Simulation summary

Within r²SCAN+U, Ni$_{3}$Ba$_{4}$O$_{9}$ in Imm2 is found to have a theoretical density of 6.34 g/cm3 and a formation energy ΔE$_{cp}$ relative to the most competing phases of 31 meV per atom. Rh$_{6}$Ti$_{2}$H in Fm$\bar{3}$m was studied in r2SCAN, where its theoretical density equals 10.43 g/cm3, its cohesive energy equals 5.55 eV per atom and its density of states at the Fermi level equals 0.50 per eV per atom. Ti$_{2}$ZrSb in P4$_{2}$/mmc was studied in r2SCAN, where its theoretical density equals 6.61 g/cm3, its cohesive energy equals 4.81 eV per atom and its density of states at the Fermi level equals 1.11 per eV per atom. SrGe2O5 in P-1 was studied in r2SCAN, where its theoretical density equals 5.42 g/cm3 and its cohesive energy equals 5.22 eV per atom. Within PBE, Sn$_{3}$Y$_{4}$ in I$\bar{4}$3d is found to have a theoretical density of 5.87 g/cm3, a formation energy ΔE$_{cp}$ relative to the most competing phases of 11 meV per atom, a cohesive energy of 4.53 eV per atom and a density of states at the Fermi level of 0.15 per eV per atom. Within r²SCAN+rVV10, In$_{2}$HgPt$_{3}$ in P$\bar{6}$m2 is found to have a theoretical density of 13.78 g/cm3, a cohesive energy of 4.51 eV per atom and a density of states at the Fermi level of 0.189 per eV per atom. Within r2SCAN, CoHfScAs$_{2}$ in R3m is found to have a theoretical density of 7.93 g/cm3, a formation energy ΔE$_{cp}$ relative to the most competing phases of 72 meV per atom, a cohesive energy of 5.23 eV per atom and a density of states at the Fermi level of 0.03 per eV per atom. Within optB86b-vdW, Ga$_{2}$MgS$_{4}$ in P$\bar{3}$m1 is found to have a theoretical density of 3.31 g/cm3. TiGdSbO$_{6}$ in P312 was studied in r²SCAN+U, where its theoretical density equals 6.10 g/cm3 and its formation energy ΔE$_{cp}$ relative to the most competing phases equals 14 meV per atom. LiMnVO5 in R32 was studied in r²SCAN+U, where its theoretical density equals 3.48 g/cm3 and its formation energy ΔE$_{cp}$ relative to the most competing phases equals 52 meV per atom. TiW$_{7}$ in Pm$\bar{3}$ was studied in PBEsol, where its theoretical density equals 17.44 g/cm3, its average distance from each atom to its closest neighbor equals 2.584 Å, its lattice parameter along the a axis equals 5.028 Å and its mean distance d$_{avg}$ of the 12 nearest atoms from the Ti site equals 2.809 Å. Within rev-vdW-DF2, PdI₂Br₂ in Cmmm is found to have a theoretical density of 5.58 g/cm3 and a density of states at the Fermi level of 0.80 per eV per atom. FeKO$_{2}$ in Ima2 was studied in r²SCAN+U, where its theoretical density equals 3.29 g/cm3 and its formation energy ΔE$_{cp}$ relative to the most competing phases equals 19 meV per atom. LaThTe in I4/mmm was studied in r²SCAN+rVV10, where its theoretical density equals 8.86 g/cm3, its cohesive energy equals 5.44 eV per atom and its density of states at the Fermi level equals 0.604 per eV per atom. rock salt KI was studied in r²SCAN+rVV10, where its theoretical density equals 3.21 g/cm3 and its cohesive energy equals 2.88 eV per atom. As measured, it has a density of 3.1 g/cm³ (initial density of shock-compression sample) and a cohesive energy of 122 kcal/mol. Within r2SCAN, Mg$_{2}$CuO$_{3}$ in C2/c is found to have a theoretical density of 4.69 g/cm3, a formation energy ΔE$_{cp}$ relative to the most competing phases of 58 meV per atom and a cohesive energy of 4.82 eV per atom.